DFT results

With GFN1-xTB (tight binding), we obtain for Sn2Si6C5Ge3 (P3m1) a unit cell volume of 246.3 Å³ and a number of atoms in the cell of 16. With HISS, we obtain for TiV3 (#129) (remark: doubtful: it relaxed to a cell whose proportions differ from the given one's by over 8%) a cell volume V (8 atoms) of 113.6 Å³ and a volume per atom of 14.20 Å³.